Ba₃Bi₂Te₂S₄ [R-3m, rhombohedral] by r2SCAN and r2SCAN+rVV10 => static εr 33